Crystal	Case	Theory	Remark	Result	lab value
interface between a-Dy₀.₇Si₀.₃O₁.₆₅ and 4H-SiC	-	r2SCAN with hybrid band edges	a learned potential made the glass; this method failed a lab check: barrier for electrons; 4f levels left out	conduction band offset (CBO, Dy₀.₇Si₀.₃O₁.₆₅ relative to 4H-SiC) 0.972 eV	-
Pm-3m ScPt3(111) on Fm-3m Mg2Sn(111)	-	r2SCAN+rVV10 with HSE06 band edges	this method failed a lab check: a barrier's change between two metals on one substrate	Ec − EF at the interface 0.0120 eV; EF − Ev at the interface 0.0291 eV	-
Re(10-10)/single-layer phosphorene contact	-	r2SCAN+rVV10 with HSE06 band edges	the sheet didn't stay whole; this method failed a lab check: a barrier's change between two contacts, against spectra	Ec − EF at the interface 0.700 eV; EF − Ev at the interface 0.817 eV	-
LiGa(100) (Fd-3m)/Ca₃SnO(100) (Pm-3m) interface	-	r2SCAN+rVV10 with HSE06 band edges	this method failed a lab check: a barrier's change between two metals on one substrate	Ec − EF at the interface 0.70 eV; EF − Ev at the interface -0.46 eV	-
interface between a-Ca₀.₉Sc₀.₁O₁.₀₅ and Si	-	r2SCAN with hybrid band edges	a learned potential made the glass; this method failed its lab check	conduction band offset (CBO, Ca₀.₉Sc₀.₁O₁.₀₅ relative to Si) 1.365 eV; valence band offset (VBO, hole barrier) 2.49 eV	-
P4/mmm TiAl(101) on P21 HfZrO4(10-2) [ferroelectric hafnia (210)]	-	r2SCAN+rVV10 with HSE06 band edges	this method failed a lab check: a barrier's change between two metals on one substrate	Ec − EF at the interface 1.24 eV; EF − Ev at the interface 4.48 eV	-
PdSi/Si(100) interface, with interfacial Ge	-	r2SCAN with HSE06 band edges	this method failed its lab check	Ec − EF at the interface 0.61 eV; EF − Ev at the interface 0.51 eV	-
La(111) on LaScO3(001) (orthorhombic perovskite structure)	-	r2SCAN+rVV10 with HSE06 band edges	-	Ec − EF at the interface 1.43 eV	-
Ni(001) on HfO₂(210) (polar orthorhombic hafnia structure)	-	r2SCAN+rVV10 with HSE06 band edges	-	Ec − EF at the interface 2.66 eV	Ni on HfO2: Schottky barrier for electrons = 3.4 eV (ALD film on (100) Si, internal photoemission)
SrHg(100) (Pm-3m)/InP(100) (F-43m) interface	-	r2SCAN+rVV10 with HSE06 band edges	this method failed a lab check: a barrier's change between two metals on one substrate	Ec − EF at the interface 0.12 eV; EF − Ev at the interface 1.26 eV	-
ScSb(100) (Fm-3m)/Zn₂SnO₄(010) (Imma) [spinel (110)] interface	-	r2SCAN+rVV10 with HSE06 band edges	this method failed a lab check: a barrier's change between two metals on one substrate	Ec − EF at the interface -0.0667 eV; EF − Ev at the interface 2.88 eV	-
NbPt₂/β-Ga₂O₃(100) interface	-	r2SCAN with HSE06 band edges	this method failed its lab check	Ec − EF at the interface 0.60 eV; EF − Ev at the interface 3.58 eV	-
Ir(001) on ZrO₂(−111) (baddeleyite structure)	-	r2SCAN+rVV10 with HSE06 band edges	-	Ec − EF at the interface 2.20 eV	-
ZrB₂(10-11) (P6/mmm)/MgF₂(110) (P4₂/mnm) interface	-	r2SCAN+rVV10 with HSE06 band edges	this method failed a lab check: a barrier's change between two metals on one substrate	Ec − EF at the interface 2.49 eV; EF − Ev at the interface 7.14 eV	-
TaIr₃(100) (Pm-3m)/TiO₂(112) (I4₁/amd) interface	-	r2SCAN+rVV10 with HSE06 band edges	this method failed a lab check: a barrier's change between two metals on one substrate	Ec − EF at the interface 0.82 eV; EF − Ev at the interface 2.77 eV	-
Pt₃Sn(111) on TiO₂(101) (rutile structure)	-	r2SCAN+rVV10 with HSE06 band edges	-	Ec − EF at the interface 0.54 eV	-
VRh₃(110) (Pm-3m)/LaAlO₃(11-20) (R-3c) interface	-	r2SCAN+rVV10 with HSE06 band edges	this method failed a lab check: a barrier's change between two metals on one substrate	Ec − EF at the interface 1.65 eV; EF − Ev at the interface 3.60 eV	-
I41md NbP(001) on Fm-3m YN(100)	-	r2SCAN+rVV10 with HSE06 band edges	this method failed a lab check: a barrier's change between two metals on one substrate	Ec − EF at the interface 0.205 eV; EF − Ev at the interface 0.860 eV	-
LaOs2 on Ge(001)	-	r2SCAN with HSE06 band edges	this method failed its lab check	Ec − EF at the interface 0.35 eV; EF − Ev at the interface 0.30 eV	-
CoSi₂(111) contact to Si(111) in the type-B epitaxial orientation, with arsenic substituted for silicon at the interface	1.95×10¹⁴ per cm²	r²SCAN	an idealized interface; this method failed its lab check	Schottky barrier height for electrons 0.29 eV; φB,p 0.49 eV	-
Pm-3n Nb3Pt(100) on Ia-3d Y3Al5O12(100)	-	r2SCAN+rVV10 with HSE06 band edges	this method failed a lab check: a barrier's change between two metals on one substrate	Ec − EF at the interface 1.76 eV; EF − Ev at the interface 4.49 eV	-
Co₂MnSi(110) (Fm-3m)/InGaP₂(100) (P-4m2) [zincblende (110)] interface	-	r2SCAN+rVV10 with HSE06 band edges	this method failed a lab check: a barrier's change between two metals on one substrate	Ec − EF at the interface 0.47 eV; EF − Ev at the interface 1.31 eV	-
Ag(111) (Fm-3m)/RbDyO₂(10-14) (R-3m) interface	-	r2SCAN+rVV10 with HSE06 band edges	this method failed a lab check: a barrier's change between two metals on one substrate; 4f levels left out	Ec − EF at the interface 2.66 eV; EF − Ev at the interface 2.37 eV	-
Ag₃In/CdZnTe₂(001) interface	-	r2SCAN with HSE06 band edges	this method failed its lab check	Ec − EF at the interface 0.68 eV; EF − Ev at the interface 0.80 eV	-
C₄₉-TiSi₂/Si(100) interface	-	r2SCAN with HSE06 band edges	-	Ec − EF at the interface 0.532 eV; EF − Ev at the interface 0.587 eV	-
Pd(001) on Zr-terminated CaZrO₃(010) (orthorhombic perovskite type)	-	r2SCAN+rVV10 with HSE06 band edges	-	Ec − EF at the interface 3.03 eV	-
GdSi2 on Si(110), with segregated H	-	r2SCAN with HSE06 band edges	this method failed its lab check; 4f levels left out	Ec − EF at the interface 0.68 eV; EF − Ev at the interface 0.44 eV	-
amorphous Be0.9Ti0.1O0.94N0.1 on GaN	-	r2SCAN with hybrid band edges	a learned potential made the glass; this method failed a lab check: barrier for electrons	conduction band offset (CBO, Be₀.₉Ti₀.₁O₀.₉₄N₀.₁ relative to GaN) 1.799 eV	-
I41/amd MoB(001) on Fd-3m C(100)	-	r2SCAN+rVV10 with HSE06 band edges	this method failed a lab check: a barrier's change between two metals on one substrate	Ec − EF at the interface 3.92 eV; EF − Ev at the interface 1.39 eV	-
ErPt₂/GaN(000-1) interface	-	r2SCAN with HSE06 band edges	this method failed its lab check; 4f levels left out	Ec − EF at the interface 0.03 eV; EF − Ev at the interface 3.13 eV	-
HoTe(100) (Fm-3m)/Na₃OCl(100) (Pm-3m) interface	-	r2SCAN+rVV10 with HSE06 band edges	this method failed a lab check: a barrier's change between two metals on one substrate; 4f levels left out	Ec − EF at the interface -0.334 eV; EF − Ev at the interface 3.99 eV	-
Tm on In2AsP(001)	-	r2SCAN with HSE06 band edges	this method failed a lab check: a barrier's change between two contacts on one III–V crystal; this method failed a lab check: a barrier's change between two nitrides or other such compounds on Si or Ge; 4f levels left out	Ec − EF at the interface -0.26 eV; EF − Ev at the interface 1.01 eV	-